According to r²SCAN, La₂MnZnAs₂O₂ (space group P-4m2) (T = 300 K) has a phonon frequency below which 50% of the heat is carried for a grain size of 100 nm of 76 cm^-1 and a phonon frequency below which 90% of the heat is carried for a grain size of 100 nm of 339 cm^-1.

At the r²SCAN shifted to the HSE06 gap level, LiCaCoH6 (space group F-43m) shows a refractive index in the long-wavelength limit of 1.90, a high-frequency dielectric constant of 3.63, a 589 nm refractive index of 1.94, an Abbe number of 34, a direct absorption onset at α = 1 μm⁻¹ of 4.81 eV and a calculated E_onset − E_g of 0.32 eV.

At the r²SCAN level, Sr3AlN3 (space group P63/m) shows a frequency of the highest phonon mode of 741 cm^-1, a highest zone-center longitudinal optical phonon frequency of 741 cm^-1, a ⟨ω_ph⟩ of 287 cm^-1, a Debye temperature from the mean phonon frequency of 551 K, a width of the largest phonon bandgap of 154 cm^-1 and a zero-point energy correction of 53.5 meV per atom.

At the r²SCAN level, Ni₃P₂ (space group P4/mbm) (6 GPa) shows a density of states within about 0.2 eV of the Fermi energy of 0.254 states/eV per atom.

According to r²SCAN, Zr₂As (space group P-62m) has a Re(ε) at 633 nm of -8.1 and an imaginary dielectric function ε_2(633 nm) of 27.

According to rVV10, a sheet of CoSeS (space group P3m1) (3 layers) has a cleaving energy of 0.75 J/m².

According to HSE, the V_O defect in ZnAl₂O₄ spinel (space group Fd-3m) (remark: further charges may be stable) has an emission FWHM at 300 K for electron capture in charge state +2 of 0.78 eV.

According to r²SCAN+rVV10, CsBi₂Cl₇ (space group Cmmm) has a mean net atomic charge of Cs from Bader analysis of 0.90 e, a mean net atomic charge of Bi from Bader analysis of 1.80 e and a mean net atomic charge of Cl from Bader analysis of -0.64 e.

At the r²SCAN level, diaspore-type ScO(OH) shows an energy above hull (E_hull) of 0.0 meV per atom, a cohesive energy of the solid of 5.83 eV atom⁻¹ and a density of 3.27 g/cm3. When ScO(OH) (orthorhombic, Cmcm) is measured, the density is 3020 kg/m³.

According to r²SCAN, Au₃Sn₆BiSb₂ (space group C2/m) (-1.5% axial strain in the [001] direction) has a lowest zone-center optical phonon frequency (negative if imaginary) of 41.31 cm^-1.

According to r²SCAN, Y₃AuIn₂ (space group P4/mmm) has a N(E_F) including spin-orbit coupling of 0.53 per eV per atom.

According to MACE-MPA-0 (machine-learned potential), SrPdAl₃ (space group I4mm) has an atomic volume of 21.1 A^3/atom.